DFT results

Zr$_5$RuSb$_2$ in I4/mcm, (100) facet by r²SCAN → meta-GGA (r2SCAN) adsorption energy for *H -1.09 eV
hexagonal MnNiGa in P6$_3$/mmc, (11-20) facet, slab: large by r²SCAN → meta-GGA (r2SCAN) adsorption energy for *H -0.734 eV